Calculated properties

When monoclinic CsN2O6 in C2/c, monoclinic is calculated with DFT-r2SCAN, the cell volume is 610.2 Å³ and the number of atoms in the cell is 36.
We ran r²SCAN+rVV10 on tetragonal SnCdAg2Te4 in I-42m, tetragonal and found that its volume of the unit cell is 532.6 Å³ and its number of formula units Z is 2.
We ran DFT-r2SCAN on hexagonal Al2Rh3La in P6/mmm, hexagonal and found that its unit cell volume (Z = 1) is 104.5 Å³.
We ran DFT-r2SCAN on hexagonal TaLa3Se3S4 in P63, hexagonal and found that its cell volume is 589.4 Å³ and its number of formula units Z is 2.
We ran DFT-PBEsol on orthorhombic GaAlCu5Ca in Cmcm, orthorhombic and found that its cell volume V (32 atoms) is 459.7 Å³.
We ran DFT-PBEsol on Ti6C3N2 in C2/m and found that its unit-cell volume is 232.2 Å³ and its number of formula units Z is 2.
When 4H-SiC in P63mc is calculated with DFT-PBEsol, the cell volume V is 83.11 Å³ and the number of formula units Z is 4.
When rhombohedral ordered Sc0.5In0.5N in R-3m, rhombohedral is calculated with DFT-PBE, the volume of the unit cell (hexagonal axes) is 146.4 Å³, the number of atoms in the cell is 12 and the volume per atom is 12.20 Å³.
When GeSc2Te4 in I-4m2 is calculated with DFT-PBEsol, the unit cell volume (Z = 2) is 391.4 Å³.
When monoclinic NbTaI6Br2 in C2, monoclinic is calculated with r²SCAN+rVV10, the unit cell volume (20 atoms) is 685.6 Å³.
When rhombohedral Sr4TeSe3 in R-3m, rhombohedral is calculated with DFT (LDA), the volume of the unit cell (hexagonal axes) is 727.7 Å³ and the number of formula units Z is 3.
We ran r²SCAN+rVV10 on orthorhombic YAs2O4I in Amm2, orthorhombic and found that its volume of the unit cell (Z = 2) is 273.1 Å³ and its volume per atom is 17.07 Å³.
We ran DFT-HSE06 on palladosilicide (Pd2Si) and found that its unit cell volume is 125.8 Å³, its number of atoms in the cell is 9 and its volume per atom is 13.98 Å³.
When tetragonal Al4ThC4 in I4/m, tetragonal is calculated with DFT-r2SCAN, the unit cell volume is 225.4 Å³ and the number of atoms in the cell is 18.
When C in Fd-3m is calculated with BLYP, the cell volume (8 atoms) is 46.56 Å³.
When trigonal HgPb2Se2Te in P-3m1, trigonal is calculated with PET-MAD-S 1.6 (machine-learned potential), the volume of the unit cell (6 atoms) is 175.4 Å³.